r2SCAN with HSE06 band edges gives K on Ba's site in BaLa2In2O7 (space group P42/mnm) (in the growth that favours it most) (remark: further charges may be stable) a formation energy with the Fermi level at midgap of -0.01 eV.
r2SCAN+rVV10 predicts that the cubic YAg(110)/TiO₂(101) (I4₁/amd) interface (remark: this method failed a lab check: work of separation) has a work of separation (WoS) of 2.47 J/m2.
r2SCAN with spin–orbit coupling predicts that conduction electrons in AlGaMgSe₄ (space group I-4) has a largest ratio of power factor to scattering time at room temperature of 8.0 ×10¹⁰ W/(m K² s), a largest ratio of power factor to scattering time at 600 K of 25 ×10¹⁰ W/(m K² s) and a largest ratio of power factor to scattering time at 900 K of 43 ×10¹⁰ W/(m K² s).
r2SCAN gives AlMg₆Sr₂ (space group C2/m) a spectral width of the indefinite-permittivity range of 0.00 eV and a mean imaginary part of the interband dielectric function from 800 to 2500 nm of 51.
PET-OMat-S (machine-learned potential) predicts that Al₂B₂GaN₅ (space group R3m) (-0.75% (0001) biaxial strain) has an E(ε) − E(0) of 1.720 meV per atom and a mean in-plane normal stress in the tension-positive convention of -3.997 GPa.
r2SCAN predicts that As₂Cu₂Li₂Sr (space group R-3m) has a ħω_p of 1.65 eV, an rms electron group velocity at EF of 4.18 ×10⁵ m/s, a ρ0λ product of 81.0 ×10⁻¹⁶ Ω m², a lowest plasma frequency ωp of 1.33 eV, a Drude plasma energy (maximum over directions) of 1.79 eV and a resistivity scaling figure of merit ρλ for the best axis of 72.7 ×10⁻¹⁶ Ω m².
r2SCAN predicts that MgZnAl2 (space group I-4m2) has an electronic DOS at the Fermi energy of 0.35 per eV per atom.
r2SCAN+rVV10 shifted to the HSE06 gap predicts that HfRb₂S₄ (space group Pbca) has an index of refraction along a at a wavelength of 589 nm of 2.37, a b-axis refractive index at 589 nm of 2.27 and a refractive index along the c axis at 589 nm of 2.18.
r2SCAN gives Sr2CuIn3 (space group Fmmm) a color coordinate L* of 76, a colour parameter a* of 7, a yellowness (b*) of 7 and a CIE 1976 a,b chroma of 10.
HSE06 predicts that F₆FeSnZn (space group C2) has an electronic contribution to the dielectric constant of 2.67, an index of refraction of 1.64, a birefringence Δn of 0.016, a below-bandgap Fresnel reflectance of 0.058 and a clamped-ion polarisability of 11.1 Å³ per formula unit.
r2SCAN+rVV10 predicts that CsHgTe (space group Immm) has an E_hull of 20 meV per atom, a cohesive energy per atom of 2.12 eV/atom, a crystallographic density Dx of 6.39 g/cm3 and an E_form (SOC) of -0.789 eV/atom.
r2SCAN+U predicts that Sr2Co2O5 (space group Ima2) has a Co 3d orbital occupancy per atom of 7.0, a Co 3d-band center vs. EF (occupied states) of -3.93 eV, an O 2p orbital occupancy per atom of 5.2 and an O 2p-band center vs. EF (occupied states) of -2.54 eV.
Boltzmann equation in PET-MAD, on a structure that the potential relaxed and DFT didn't gives BaGeRb₂Te₄ (space group P2₁2₁2₁) (temperature: 300) a mean relative phonon linewidth at room temperature (BTE, machine-learning potential) of 8.11 %.
r2SCAN predicts that InMgTm (space group P-62m) has an elastic stiffness constant C11 of 112 GPa, an elastic stiffness constant C12 of 27.9 GPa, an elastic stiffness constant C13 of 38.4 GPa, an elastic stiffness constant C33 of 114 GPa and an elastic stiffness constant C44 of 57.7 GPa.
HSE06 predicts that Ag14Sn2Te9 (space group P-1) has a calculated direct gap Eg^dir of 0.96 eV, a calculated electronic band gap Eg with SOC included of 0.78 eV and a calculated smallest direct gap including spin–orbit coupling (SOC) of 0.78 eV.
r2SCAN predicts that SrY2Ag2 (space group P4/mbm) has a ΔHf of -0.12 eV/atom.
r2SCAN predicts that Y5Co (space group C2/m) has an elastic stiffness constant C44 of 30.6 GPa, an elastic stiffness constant C55 of 26.3 GPa, an elastic stiffness constant C66 of 26.9 GPa, an elastic stiffness constant C15 of 0.5 GPa, an elastic stiffness constant C25 of -6.4 GPa and an elastic stiffness constant C35 of 11.3 GPa.
HSE06 gives O₄Ra₂Zr (space group P2₁/c) a calculated band-gap energy of 4.72 eV.
r2SCAN+rVV10 shifted to the HSE06 gap predicts that Br₄FK₅ (space group I4/mmm) has a static index of refraction (electronic only) of 1.58, an electronic contribution to the dielectric constant of 2.49, a n(589 nm) of 1.60, a birefringence in the long-wavelength limit of 0.002, a Δn(589 nm) of 0.002 and an Abbe coefficient of 41.
r2SCAN+D3(BJ) predicts that ISeY (space group Pmmn) (remark: doubtful) has a directionally averaged hole effective mass (harmonic mean) of 0.861 m_0.
r2SCAN+rVV10 gives the cubic NaI(110)/orthorhombic RuSb₂(101) interface, coincidence cell 3 a work of separation (WoS) of 0.510 J/m2, a shortest nearest-neighbour distance across the interface of 2.93 angstrom and an interface dipole Δ of -1.02 eV.
r2SCAN gives FeGaMn₂ (space group Cmcm) a B0 of 113 GPa.
r2SCAN+U+rVV10 gives Br₆CsMgV (space group C2) a V magnetic moment of 1.85 Bohr magnetons.
PBE0-1/3 gives Mg₂O₄Pt (space group Cmmm) a calculated band-gap energy of 5.35 eV.